DFT results

GGA-PBEsol run on hexagonal CdSe, -0.5% equibiaxial strain in (0001) finished: lowest Γ-point phonon frequency excluding acoustic modes (imaginary reported as negative) = 32.58 cm-1, isotropic average of the lattice thermal conductivity tensor at 300 K = 7.479 W m-1 K-1, lattice thermal conductivity κ⊥ (normal to c) at 300 K = 7.074 W m-1 K-1, lattice thermal conductivity κL along c at 300 K = 8.289 W m-1 K-1, mean phonon thermal conductivity κph at 300 K, excluding phonon-isotope scattering = 7.675 W m-1 K-1 [measured: CdSe (hexagonal, P63mc): thermal conductivity = 6.9 W/(m K) (single crystal, along c, undoped); unstrained CdSe (hexagonal, point group 6mm, P63mc): thermal conductivity = 6.2 W/(m K) (single crystal, in the basal plane, 293 K); unstrained CdSe (wurtzite, P63mc): thermal conductivity = 0.09 W/(cm K) (300 K)]
GGA-PBEsol run on NaBaBi [F-43m] finished: lowest Γ-point phonon frequency excluding acoustic modes (imaginary reported as negative) = 95.68 cm-1, birefringence n∥ − n⊥ relative to the optic axis = 0.000
PET-OMat-S+D3(BJ) (machine-learned potential) run on PtSSe [C2/m], -1.2% equibiaxial strain in (100) finished: lowest Γ-point phonon frequency excluding acoustic modes (imaginary reported as negative) = 100.8 cm-1
HSE run on SrSF6 [C2/m] finished: lowest Γ-point phonon frequency excluding acoustic modes (imaginary reported as negative) = -245.7 cm-1
GGA-PBEsol run on Ga2Te5 [I4/m], +2.4% uniaxial strain along [001], other dimensions held finished: lowest Γ-point phonon frequency excluding acoustic modes (imaginary reported as negative) = 58.12 cm-1
GGA-PBEsol run on Rb2K2SeS [Pmn21], +1% biaxial strain in the (010) plane finished: lowest Γ-point phonon frequency excluding acoustic modes (imaginary reported as negative) = 43.16 cm-1, orientationally averaged electronic relative permittivity εr,∞ = 3.707, directionally averaged long-wavelength refractive index = 1.925
r²SCAN run on In2Ga2BSb5 [I-4m2] finished: lowest Γ-point phonon frequency excluding acoustic modes (imaginary reported as negative) = 36.39 cm-1
PET-OMat-S (machine-learned potential) run on CdO [Fm-3m], +1.2% biaxial strain in the (001) plane finished: lowest Γ-point phonon frequency excluding acoustic modes (imaginary reported as negative) = 197.9 cm-1
SG4 run on WAg2Cu [P4/mmm] finished: lowest Γ-point phonon frequency excluding acoustic modes (imaginary reported as negative) = 94.34 cm-1
r2SCAN+rVV10 run on WHfSe3Te [P3m1], fixed WTiSe3Te cell finished: lowest Γ-point phonon frequency excluding acoustic modes (imaginary reported as negative) = 14.09 cm-1
MACE-MPA-0 (machine-learned potential) run on Ca2SnTe3 [P-3m1] finished: lowest Γ-point phonon frequency excluding acoustic modes (imaginary reported as negative) = 43.32 cm-1
DFT-LDA run on CsKH2I4 [I422] finished: lowest Γ-point phonon frequency excluding acoustic modes (imaginary reported as negative) = 17.87 cm-1
GGA-PBEsol run on InAl3P3As [Amm2], under 0.5 GPa pressure finished: lowest Γ-point phonon frequency excluding acoustic modes (imaginary reported as negative) = 52.21 cm-1, isotropic average of the lattice thermal conductivity tensor at 300 K = 24.19 W m-1 K-1, mean phonon thermal conductivity κph at 300 K, excluding phonon-isotope scattering = 24.22 W m-1 K-1
r²SCAN run on BaAl2SiSe6 [P1], -1.2% biaxial strain in the (010) plane finished: lowest Γ-point phonon frequency excluding acoustic modes (imaginary reported as negative) = 48.32 cm-1
HSE run on Ti2Ru3Bi2 [R3m], fixed Ti2Ru3Sb2 cell finished: lowest Γ-point phonon frequency excluding acoustic modes (imaginary reported as negative) = 100.8 cm-1
GGA-PBEsol run on B3AlP3As [Amm2] finished: lowest Γ-point phonon frequency excluding acoustic modes (imaginary reported as negative) = 52.95 cm-1